First-principles data

Within hybrid DFT (HSE06), SiTeTh in I4/mmm is found to have a bandgap calculated with spin–orbit coupling (SOC) of 0.00 eV.
Ge2SeTe2 in Cmc2_1 was studied in hybrid DFT (HSE06), where its bandgap calculated with spin–orbit coupling (SOC) equals 0.00 eV.
Ba2In13Ir4 in Cmc2_1 was studied in DFT (r2SCAN), where its bandgap calculated with spin–orbit coupling (SOC) equals 0.00 eV.
Within hybrid DFT (HSE06), Ag5SbTe4 in C2/m is found to have a bandgap calculated with spin–orbit coupling (SOC) of 0.00 eV.